First-principles data

[r2SCAN+rVV10] 1L molybdenum diselenide contacted by gold(111): unrelaxed separation energy per unit area = 0.672 J m⁻², interlayer distance = 2.85 Å, work function Φ of the contact = 5.24 eV, vacuum-level shift ΔE_vac upon sheet adsorption = -0.685 eV
[PBEsol0+SOC] Cd4 Mg1 O5 (I-4), -0.75% uniaxial strain along [001]: lowest zone-centre optic mode frequency (negative when imaginary) = 86.15 cm-1